Simulation summary

With DFT-LDA, we obtain for Zn3S2Se in Cc a conventional cell volume of 465.4 Å³ and a number of formula units Z of 4.